DFT results

O7WY3 [Cmcm, orthorhombic] by r2SCAN+U → unit cell volume (44 atoms) 574.6 Å³, volume per atom 13.06 Å³